r²SCAN+rVV10 predicts that monoclinic CsKCuCl4 (space group P21/m) has a unit cell volume (Z = 2) of 402.1 Å³.

HSE06 gives trigonal NaFeO6I (space group P312) a volume of the conventional unit cell of 112.4 Å³ and a number of formula units Z of 1.